Computed values

## rhombohedral thallium hexafluorophosphate (R-3m, rhombohedral), -0.8% biaxial strain in the (0001) plane
DFT-r2SCAN results
low-frequency dielectric constant: 8.1

## Ba2In2O5 (Ima2)
DFT-r2SCAN results
low-frequency dielectric constant: 14.3

## orthorhombic Ba5(BO3)3Cl (C222_1, orthorhombic)
DFT-r2SCAN results
low-frequency dielectric constant: 10.9

## AgC2N2H4S (P-1)
r²SCAN and r²SCAN+rVV10 results
low-frequency dielectric constant: 5.8

## cubic CaCu3Sn4O12 (Im-3, cubic)
r²SCAN+U, with HSE06's ε∞ results
low-frequency dielectric constant: 18.9

## trigonal CdHfN2 (P3m1, trigonal)
DFT-PBEsol results
remark: doubtful
low-frequency dielectric constant: 35.6

## trigonal Ga2Cr4O9 (P-3c1, trigonal)
r²SCAN+U and HSE06 results
low-frequency dielectric constant: 11.3

## orthorhombic CsK2Br3 (Immm, orthorhombic)
DFT-PBEsol results
low-frequency dielectric constant: 6.4